Computed values

## BeTe in P63mc
HSE06 results
unit cell volume (Z = 6): 267.8 Å³

## ZrSnO4 in C2/c
r2SCAN results
unit-cell volume: 275.2 Å³
number of formula units Z: 4
volume per atom: 11.47 Å³

## V2Zn in P21/m
r2SCAN results
unit cell volume: 83.10 Å³
number of formula units Z: 2

## Ti5Ge2N8 in R-3m
r2SCAN results
volume of the conventional unit cell (hexagonal axes): 472.1 Å³
number of formula units Z: 3

## BAs in P63/mmc
rev-vdW-DF2 results
volume of the conventional unit cell (4 atoms): 73.16 Å³

## SrAgAuSnSe4 in C2
r2SCAN results
unit-cell volume (16 atoms): 449.7 Å³

## RuRhCr2P4 in Pm
MACE-MPA-0 (machine-learned potential) results
remark: not the ground state
cell volume: 104.0 Å³
number of formula units Z: 1

## RbTiVS4 in Cm
r2SCAN results
volume of the unit cell: 332.5 Å³
number of formula units Z: 2
volume per atom: 23.75 Å³